Simulation summary

Task: estimate the mBJ result for YScIn2N4 in P-1.
Answer: hole conductivity effective mass (directional harmonic mean) 0.667 m_e

Q: What does PBEsol give for ordered Mg0.5Zn0.5O in P-4m2 (under biaxial strain of +1.6% in the (100) plane)?
A: The hole conductivity effective mass (directional harmonic mean) is 0.788 m_e, the modulus of rigidity (Hill average) is 43.31 GPa, the Young's modulus (Voigt–Reuss–Hill average) is 116.3 GPa, the ΔE vs. the undeformed cell is 3.582 meV atom⁻¹ and the mean in-plane stress σ_∥ (positive = tensile) is 3.471 GPa.

Task: estimate the PBE result for HfPtSi in F-43m.
Answer: hole conductivity effective mass (directional harmonic mean) 0.431 m_e

Task: estimate the LDA (VWN) result for ordered GeS0.5Te0.5 in R3m (under biaxial strain of +1.5% in the (0001) plane).
Answer: hole conductivity effective mass (directional harmonic mean) 0.173 m_e

Task: estimate the LDA result for GaBN2 in P-62m.
Answer: hole conductivity effective mass (directional harmonic mean) 1.101 m_e

Q: What does r2SCAN give for Cd5S3SeTe in Imm2 (remark: doubtful)?
A: The hole conductivity effective mass (directional harmonic mean) is 0.324 m_e.

In the lab, unstrained SiC (3C, F-43m) shows a hole mass of 0.45 m_e.
Q: What does PBE+D3 give for 3C-silicon carbide in F-43m (uniaxial strain ∥ [110]: -2%) (remark: doubtful)?
A: The hole conductivity effective mass (directional harmonic mean) is 0.507 m_e, the ΔE vs. the undeformed cell is 6.095 meV atom⁻¹ and the uniaxial stress (tension positive) is -9.561 GPa.

Task: estimate the PBE+D3 result for GaB3P4 in P-43m.
Answer: hole conductivity effective mass (directional harmonic mean) 0.245 m_e

Q: What does PBEsol give for NaMgAs in P4/nmm (under biaxial strain of +1% in the (001) plane) (remark: doubtful)?
A: The hole conductivity effective mass (directional harmonic mean) is 0.251 m_e.

Q: What does LDA+U give for Bi2FeAlO6 in R-3?
A: The hole conductivity effective mass (directional harmonic mean) is 1.125 m_e and the largest single-site spin moment (m_max) is 4.194 Bohr magnetons.

Task: estimate the PBEsol result for SnSSe in Cc (+1.6% strain along [010], no Poisson relaxation) (remark: doubtful).
Answer: hole conductivity effective mass (directional harmonic mean) 0.453 m_e

Q: What does PBEsol give for Cu2InGaO4 in P2/m (remark: doubtful)?
A: The hole conductivity effective mass (directional harmonic mean) is 1.103 m_e.